{"compound": "O2RbTm", "space_group": "R-3m, No. 166", "method": "r2SCAN", "low-frequency dielectric constant": 13.9}
{"compound": "Sr(OH)2·H2O", "space_group": "Pmc2_1, No. 26", "method": "r²SCAN+rVV10", "electron mass parallel to the c-axis [m_0]": 0.46, "electron m* (∥ b) [m_0]": 0.53, "effective electron mass in the a direction [m_0]": 0.54}